BrI3LiMnNa in P1, #1 was studied in DFT-HSE06, where its unit-cell volume equals 282.1 Å³, its number of atoms in the cell equals 7 and its volume per atom equals 40.30 Å³.
Within r²SCAN+rVV10, Nb3Se8W in Cm, #8 is found to have a unit-cell volume of 524.4 Å³, a number of formula units Z of 2 and a volume per atom of 21.85 Å³.
Within SevenNet-l3i5 (machine-learned potential), Mg4O5Zn in I4/m, #87 is found to have a unit-cell volume of 195.3 Å³ and a number of atoms in the cell of 20.
LaCl3 in Fm-3m was studied in SevenNet-0 (machine-learned potential), where its unit-cell volume equals 358.9 Å³ and its number of atoms in the cell equals 16.